First-principles data

According to BEEF-vdW against the same mixture relaxed again, Sc2Zr3S5 (#187) (compare: mixture) has an energy in BEEF-vdW above the mixture of its competing phases of 43 meV per atom.
According to BEEF-vdW against the same mixture relaxed again, TiW3Si2 (#15) (compare: mixture) has an energy in BEEF-vdW above the mixture of its competing phases of 24 meV per atom.